Within r2SCAN+rVV10, WCu3As4 [Cmc21] is found to have a volume of the conventional unit cell of 499.5 Å³, a number of formula units Z of 4 and a volume per atom of 15.61 Å³.

Within r²SCAN, Sr2AsCl [R-3m] is found to have a volume of the conventional unit cell (hexagonal axes) of 375.5 Å³ and a number of formula units Z of 3.